In3PSb2 (Imm2) by revPBE → cell volume V 399.6 Å³, number of atoms in the cell 12
Cd2PtLi (Fm-3m) by r2SCAN meta-GGA → cell volume 273.3 Å³, number of atoms in the cell 16
AlZr2Mg (P4/mmm) by HSE06 hybrid DFT → unit-cell volume (Z = 1) 81.53 Å³
Np2RhBaS4 (Cmcm) by r2SCAN meta-GGA → unit cell volume 759.7 Å³, number of formula units Z 4
Cs3BiU2Se9 (P-3m1) by r2SCAN+rVV10 → unit-cell volume 490.5 Å³, number of atoms in the cell 15
CuBS2 (I-42d) by MACE-MPA-0 (machine-learned potential) → unit-cell volume 228.9 Å³, number of formula units Z 4
NbLa3O7 (C2221) by r2SCAN meta-GGA → volume of the unit cell 672.3 Å³, number of atoms in the cell 44
Al3GaSb4 (Amm2) by PBEsol+D3(BJ) → unit cell volume 452.3 Å³, number of atoms in the cell 16, volume per atom 28.27 Å³
Al3In3S2Te4 (Cm) by MACE-MPA-0+D3(BJ) (machine-learned potential) → unit cell volume (Z = 2) 738.2 Å³, volume per atom 30.76 Å³
Ni4MnH4 (I4/m) by r2SCAN meta-GGA → cell volume 128.0 Å³, number of atoms in the cell 18
WMoSc2Mg2O8 (C2/m) by LC-ωPBE (remark: not the ground state) → volume of the conventional unit cell 329.6 Å³, number of formula units Z 2, volume per atom 11.77 Å³
KSn2Sb2 (C2/m) by r2SCAN+rVV10 → unit cell volume (10 atoms) 333.2 Å³
AuNi3C (Pm-3m) by r2SCAN meta-GGA → unit cell volume (Z = 1) 55.49 Å³
FeCa2PO6 (Cmc21) by PBE+U → unit-cell volume (Z = 4) 528.8 Å³, volume per atom 13.22 Å³
COTe (R3m) by HSE06+D3 → volume of the unit cell (hexagonal axes) 271.9 Å³, number of atoms in the cell 9
HfTaRh6 (P4/mmm) by HSE06 hybrid DFT → volume of the conventional unit cell 116.4 Å³, number of atoms in the cell 8
MgCa2N2 (C2/m) by HSE06 hybrid DFT → cell volume (Z = 4) 349.8 Å³
LuSi2TaO8 (I-4) by MACE-MPA-0+D3(BJ) (machine-learned potential) → unit cell volume (24 atoms) 235.7 Å³
Nb8ScPr7O32 (C2) by r2SCAN meta-GGA → cell volume V 1278 Å³, number of atoms in the cell 96
beta-cuprous chloride by RPBE → cell volume V (4 atoms) 85.90 Å³
PuCa3Na2O6 (C2/m) by r2SCAN+U → volume of the conventional unit cell (24 atoms) 328.3 Å³
NiIn2O4 (I4/mmm) by PET-OMat-S (machine-learned potential) → volume of the conventional unit cell 166.5 Å³, number of formula units Z 2
Al3GaZn2 (P63/mmc) by optB86b-vdW → unit cell volume (12 atoms) 193.8 Å³
BeP2O4F4 (I213) by r2SCAN+rVV10 → conventional cell volume (Z = 12) 2339 Å³